C49 hafnium digermanide / DFT-r2SCAN / phonon energy at 50% accumulation of the 77 K electrical resistivity 14 meV
Ni2AuGe4 (space group R-3m, #166) / PBEsol+SOC / phonon energy at 50% accumulation of the 77 K electrical resistivity 10 meV
Sc4RhPd3 (space group P4/mmm) / DFT-r2SCAN / phonon energy at 50% accumulation of the 77 K electrical resistivity 9.1 meV
HfCuGe2 (space group P4/nmm) / DFT-r2SCAN / phonon energy at 50% accumulation of the 77 K electrical resistivity 15 meV